Compound  Space group  Case  Functional  Result
strontium aluminate (SrAl2O4)  #7  -  r2SCAN  calculated density 3.24 g/cm³; energy relative to competing phases 116 meV per atom; atomization energy per atom 6.11 eV per atom
rhodium trifluoride (RhF3)  #167  -  r2SCAN  calculated density 5.65 g/cm³; energy relative to competing phases -272 meV per atom
YPd3B  Pm-3m  -  r2SCAN  E_form -0.63 eV per atom
NbPt  P63/mmc  on the lattice of NbCu  PBEsol  density of states N(E) averaged over approximately EF ± 0.2 eV 0.980 states/eV per atom; avg. Fermi velocity vF 3.608 10⁵ m/s; directionally averaged bare plasma frequency 5.235 eV; basal-plane Drude plasma energy ħω_p 5.062 eV; ħω_p,c 5.565 eV; (ρλ)_avg over directions 8.094 10⁻¹⁶ Ω m²